| Crystal | Symmetry | System | Functional | Lowest q = 0 optical phonon frequency ν_opt (minus sign if imaginary) [cm^-1] |
|---|---|---|---|---|
| Na₂WBr₆ | #225 | - | BEEF-vdW | -68.66 |
| Sn₄Se₅ | #87 | - | r²SCAN | 39.91 |
| HfIr₂In | #123 | - | PET-OMat-S (machine-learned potential) | 90.61 |
| Sn2GeS3Se3 | P3m1 | - | HSE06+D3(BJ) | 24.91 |
| AuInGeO4 | I-4 | on the lattice of AgInGeO4 | PBEsol | -82.54 |
| CsMgZn3P3 | Pmm2 | - | r²SCAN | 48.64 |
| La₂CuO₂ | #139 | - | PBEsol | 61.96 |
| Zn₂SCl₂ | #164 | - | r2SCAN+D3(BJ) | 75.59 |